First-principles data

When CuSnSb (P3m1) is calculated with HSEsol, the cell volume is 67.59 Å³ and the number of formula units Z is 1. We ran r²SCAN on cubic Fe3Co8Ni12B6 (Fm-3m) and found that its cell volume is 1115 Å³ and its number of atoms in the cell is 116. When rhombohedral MgSn2 (R32) is calculated with N12, the cell volume (hexagonal axes) is 435.5 Å³ and the number of atoms in the cell is 18. We ran GGA-PBEsol on hexagonal MnNi5 (P-62m) and found that its cell volume (Z = 1) is 63.90 Å³. We ran PET-OMAD-S (machine-learned potential) on tetragonal ordered In0.8Al0.2P0.8Sb0.2 (I-4) and found that its cell volume is 514.7 Å³ and its number of atoms in the cell is 20. We ran GGA-PBE on tetragonal thulium oxyiodide (P4/nmm) and found that its cell volume (Z = 2) is 156.4 Å³ and its volume per atom is 26.07 Å³. We ran r²SCAN on trigonal LiRhSe2 (P-3m1) and found that its cell volume is 71.90 Å³ and its number of atoms in the cell is 4. We ran r²SCAN on tetragonal KLiMnTe2 (I-4m2) and found that its cell volume (10 atoms) is 297.5 Å³ and its volume per atom is 29.75 Å³. We ran mBEEF on TiHfZr2 (P4/mmm) and found that its cell volume is 84.21 Å³ and its number of atoms in the cell is 4. We ran r²SCAN on hexagonal AlNbN2 (P6_3/mmc) and found that its cell volume (8 atoms) is 75.60 Å³ and its volume per atom is 9.450 Å³. When Ba3Mn2Ni4As6 (I4mm) is calculated with r²SCAN, the cell volume is 619.2 Å³, the number of formula units Z is 2 and the volume per atom is 20.64 Å³. We ran r²SCAN on Cu2HgTiSe2Te2 (Fmm2) and found that its cell volume is 833.2 Å³, its number of formula units Z is 4 and its volume per atom is 26.04 Å³.